Calculated properties

Formula  Symmetry  Method  Result
Cs2NbVS4  P-6m2  PBEsol  unit cell volume 167.9 Å³; number of formula units Z 1; volume per atom 20.99 Å³
W2Mo  Cmmm  PET-MAD-S 1.6 (machine-learned potential)  cell volume 190.4 Å³; number of formula units Z 4